r2SCAN gives ordered Ni$_3$Ge$_{0.75}$Si$_{0.25}$ (space group P4/mmm) an E$_{hull}$ of 1 meV atom⁻¹, a cohesive energy of the solid of 4.80 eV atom⁻¹, a N(E$_F$) of 0.52 per eV per atom, a band-structure Sommerfeld coefficient γ$_{band}$ of 4.92 mJ/(mol K²) and a density of 9.08 g/cm^3.
r2SCAN gives Ba$_3$Si$_3$Zn (space group Imm2) an E$_{hull}$ of 12 meV atom⁻¹, a cohesive energy of the solid of 3.58 eV atom⁻¹, a N(E$_F$) of 0.21 per eV per atom, a band-structure Sommerfeld coefficient γ$_{band}$ of 3.43 mJ/(mol K²) and a density of 4.49 g/cm^3.
a learned potential, harmonic, at constant volume, without any electrons' part, on a structure that the potential relaxed and DFT didn't predicts that MgZnS2 (space group R3m) has a harmonic heat capacity at 298 K by a learned potential of 88.0 J/(mol K).
r2SCAN+rVV10 predicts that Cs4Au2BiSb (space group Amm2) has a molar heat capacity at constant volume at 50 K of 151.2 J/(mol K), a molar heat capacity at constant volume at 100 K of 183.2 J/(mol K), a molar heat capacity at constant volume at 200 K of 195.2 J/(mol K), a molar heat capacity at constant volume at 298 K of 197.6 J/(mol K), a molar heat capacity at constant volume at 600 K of 199.2 J/(mol K) and a molar heat capacity at constant volume at 1000 K of 199.2 J/(mol K).
r2SCAN predicts that PbPd$_2$Pt (space group P4/mmm) has an E$_{hull}$ of 0.0 meV atom⁻¹, a cohesive energy of the solid of 4.44 eV atom⁻¹, a N(E$_F$) of 0.19 per eV per atom, a band-structure Sommerfeld coefficient γ$_{band}$ of 1.76 mJ/(mol K²), a density of 15.06 g/cm^3 and a formation enthalpy with spin-orbit coupling of -0.223 eV atom⁻¹.
r2SCAN predicts that Fe$_4$MnW (space group F$\bar{4}$3m) has an E$_{hull}$ of 81 meV atom⁻¹, a cohesive energy of the solid of 4.90 eV atom⁻¹, a N(E$_F$) of 0.60 per eV per atom, a band-structure Sommerfeld coefficient γ$_{band}$ of 8.52 mJ/(mol K²), a density of 10.14 g/cm^3 and a formation enthalpy with spin-orbit coupling of 0.087 eV atom⁻¹.
r2SCAN gives PrRhGe3 (space group I4mm) an E$_{hull}$ of 0.0 meV atom⁻¹, a N(E$_F$) of 0.29 per eV per atom, a band-structure Sommerfeld coefficient γ$_{band}$ of 3.45 mJ/(mol K²) and a density of 7.82 g/cm^3.
r2SCAN gives C40 vanadium disilicide (VSi2) (space group P6$_4$22) an E$_{hull}$ of 0.0 meV atom⁻¹, a cohesive energy of the solid of 5.13 eV atom⁻¹, a N(E$_F$) of 0.52 per eV per atom, a band-structure Sommerfeld coefficient γ$_{band}$ of 3.69 mJ/(mol K²) and a density of 4.75 g/cm^3. Measurements on VSi2 (P6422) find a Sommerfeld coefficient of 6.06 mJ/(mol K²) (low-temperature specific heat) and a density of 4.5 g/cm³ (hexagonal).